Computed values

crystal & symmetry & theory & result \\
\hline
MgZnGe2O6 & R3 & rigid-ion Morse (force field) & unit cell volume (hexagonal axes, 30 atoms) 294.8 Å³ \\
V11Rh5 & P-4m2 & r2SCAN & unit-cell volume 214.4 Å³; number of atoms in the cell 16 \\
EuIr2Si2 & I4/mmm & r2SCAN & unit-cell volume 170.9 Å³; number of formula units Z 2; volume per atom 17.09 Å³ \\
Mg1 Se1 Te2 Zn2 & P3m1 & revTPSS & cell volume V (Z = 1) 167.8 Å³; volume per atom 27.97 Å³ \\
N4 Si1 Sn1 Sr2 & P2$_1$ & r2SCAN & volume of the unit cell 238.4 Å³; number of formula units Z 2 \\
ordered Ge$_{0.75}$Sn$_{0.25}$O$_2$ & P2/m & PBEsol & conventional cell volume (12 atoms) 121.2 Å³; volume per atom 10.10 Å³ \\
Ge1 S1 & Cmcm & r2SCAN+D4 & unit cell volume (Z = 4) 193.4 Å³ \\
α-TiPt & - & MEAM (force field) & cell volume 63.22 Å³; number of formula units Z 2 \\
Mg5 Se2 Te3 & Cm & r2SCAN & cell volume V 609.4 Å³; number of formula units Z 2; volume per atom 30.47 Å³ \\
Cs1 Rb3 Sb4 Sr4 & I4mm & r2SCAN & volume of the conventional unit cell 1121 Å³; number of formula units Z 2 \\
Au2 Sn2 Sr1 & P2$_1$/m & PET-OMat-S (machine-learned potential) & conventional cell volume 260.4 Å³; number of atoms in the cell 10; volume per atom 26.04 Å³ \\
YSc(BO3)2 & R-3 & r2SCAN & unit-cell volume (hexagonal axes, Z = 3) 327.3 Å³ \\